{"formula": "monoclinic CsSbF4", "sg": "C2", "xc": "HSE06 hybrid DFT", "volume of the unit cell [Å³]": 278.8, "number of atoms in the cell": 12, "volume per atom [Å³]": 23.24}
{"formula": "monoclinic Mn2NbO3(PO4)", "sg": "Cm", "xc": "r²SCAN+U", "cell volume [Å³]": 281.8, "number of formula units Z": 2, "volume per atom [Å³]": 12.81}
{"formula": "tetragonal Fe2Co2PtNi", "sg": "P4/mmm", "xc": "r2SCAN meta-GGA", "unit-cell volume (Z = 1) [Å³]": 72.42}
{"formula": "LaIr2O6", "sg": "P-31m", "xc": "r2SCAN meta-GGA", "cell volume (9 atoms) [Å³]": 122.7}
{"formula": "monoclinic MgRhZn", "sg": "Pm", "xc": "DFT (PBEsol)", "cell volume V (Z = 2) [Å³]": 86.61, "volume per atom [Å³]": 14.43}
{"formula": "orthorhombic HfNbO4", "sg": "Pmmn", "xc": "r²SCAN+rVV10", "unit cell volume (Z = 2) [Å³]": 128.7}
{"formula": "trigonal Sn4TeS3Se4", "sg": "P3m1", "xc": "revPBE+D3(BJ)", "remark": "doubtful: it relaxed to a cell whose proportions differ from the given one's by over 8%", "volume of the unit cell [Å³]": 299.2, "number of formula units Z": 1}
{"formula": "CaCrB2O5", "sg": "P-1", "xc": "r²SCAN+U+rVV10", "conventional cell volume (Z = 2) [Å³]": 203.8}
{"formula": "orthorhombic HfTaSi2", "sg": "Pmmm", "xc": "PET-OMat-S (machine-learned potential)", "unit cell volume (Z = 1) [Å³]": 66.68, "volume per atom [Å³]": 16.67}
{"formula": "AlB2-type CrB2", "xc": "r2SCAN meta-GGA", "unit-cell volume (Z = 1) [Å³]": 23.51}
{"formula": "tetragonal Bi2O2Se", "sg": "I4/mmm", "xc": "DFT (PBEsol)", "cell volume V [Å³]": 182.3, "number of atoms in the cell": 10}
{"formula": "rhombohedral Bi2Se3", "sg": "R-3m", "xc": "PBE+D3(BJ)", "cell volume V (hexagonal axes, Z = 3) [Å³]": 421.0}
{"formula": "trigonal Cd2Mn2SeTe3", "sg": "P3m1", "xc": "r2SCAN meta-GGA", "remark": "not the ground state", "cell volume (8 atoms) [Å³]": 255.5, "volume per atom [Å³]": 31.94}
{"formula": "FePd", "sg": "Fddd", "xc": "HSE06 hybrid DFT", "remark": "doubtful: this method may have relaxed the cell to another structure than the given one", "cell volume (16 atoms) [Å³]": 231.9}
{"formula": "monoclinic Cs3KAg2Sb2", "sg": "Pm", "xc": "DFT (PBE)", "volume of the conventional unit cell [Å³]": 335.0, "number of formula units Z": 1}
{"formula": "trigonal MgZnO2", "sg": "P3m1", "xc": "vdW-DF-cx", "unit-cell volume (4 atoms) [Å³]": 48.60}
{"formula": "hexagonal Sc2MoReC4", "sg": "P-6m2", "xc": "DFT (PBEsol)", "cell volume V [Å³]": 85.36, "number of atoms in the cell": 8}
{"formula": "hexagonal Nb4B2SnSe", "sg": "P-6m2", "xc": "r2SCAN meta-GGA", "volume of the conventional unit cell [Å³]": 126.7, "number of atoms in the cell": 8}
{"formula": "Cr(OH)2", "sg": "P1", "xc": "r2SCAN meta-GGA", "cell volume (10 atoms) [Å³]": 90.30, "volume per atom [Å³]": 9.030}
{"formula": "triclinic Al4Se5S", "sg": "P1", "xc": "PBE0", "cell volume V (10 atoms) [Å³]": 247.0, "volume per atom [Å³]": 24.70}
{"formula": "monoclinic NbVAl2Si2", "sg": "C2", "xc": "r2SCAN meta-GGA", "volume of the conventional unit cell [Å³]": 176.2, "number of formula units Z": 2}
{"formula": "B1 HfN", "xc": "PET-OMat-S (machine-learned potential)", "unit-cell volume (8 atoms) [Å³]": 93.18}
{"formula": "trigonal HfZrN", "sg": "P3m1", "xc": "MS2", "unit cell volume (3 atoms) [Å³]": 47.18}
{"formula": "Ag4Se", "sg": "P21/c", "xc": "r²SCAN+rVV10", "unit cell volume (Z = 16) [Å³]": 1478, "volume per atom [Å³]": 18.48}